Within PET-MAD-S 1.6 (machine-learned potential), Ni9BiSb2O3 (space group P-3m1) is found to have a unit cell volume (Z = 1) of 185.0 Å³ and a volume per atom of 12.33 Å³.
tetragonal Zr<sub>2</sub>Ni<sub>2</sub>Pd (space group P4/mbm) was studied in r2SCAN, where its unit cell volume (Z = 2) equals 158.9 Å³.
monoclinic Zr<sub>4</sub>S<sub>5</sub>O<sub>3</sub> (space group Pm) was studied in PBEsol, where its unit cell volume (12 atoms) equals 219.0 Å³.
Within r2SCAN+U, triclinic HfW<sub>24</sub>O<sub>50</sub> (space group P1) is found to have a unit cell volume (75 atoms) of 829.5 Å³.
Within r2SCAN+U, cubic nickel orthotitanate (Ni<sub>2</sub>TiO<sub>4</sub>) (space group Fd-3m) is found to have a unit cell volume (Z = 8) of 582.4 Å³.
Within MACE-MPA-0+D3(BJ) (machine-learned potential), monoclinic MgCdZn<sub>2</sub>O<sub>4</sub> (space group Pm) is found to have a unit cell volume of 104.4 Å³, a number of formula units Z of 1 and a volume per atom of 13.06 Å³.
trigonal BePb<sub>2</sub>SSe<sub>2</sub> (space group P-3m1) was studied in MS1, where its unit cell volume equals 138.5 Å³ and its number of atoms in the cell equals 6.
tetragonal Fe<sub>3</sub>Zn<sub>3</sub>As<sub>4</sub> (space group P-4m2) was studied in r2SCAN+rVV10, where its unit cell volume equals 738.4 Å³ and its number of atoms in the cell equals 40.
rhombohedral ordered Cs<sub>0.5</sub>Na<sub>0.5</sub>Cd (space group R3m) was studied in vdW-DF3-opt2, where its unit cell volume (hexagonal axes) equals 471.8 Å³ and its number of atoms in the cell equals 12.
Within PBEsol, rhombohedral MgScAlO<sub>4</sub> (space group R3m) is found to have a unit cell volume (hexagonal axes, Z = 3) of 225.7 Å³.
Au4In (space group I4/m) was studied in HSE06, where its unit cell volume (Z = 2) equals 182.4 Å³ and its volume per atom equals 18.24 Å³.
rhombohedral ScAuF<sub>6</sub> (space group R-3) was studied in r2SCAN, where its unit cell volume (hexagonal axes) equals 342.9 Å³, its number of atoms in the cell equals 24 and its volume per atom equals 14.29 Å³.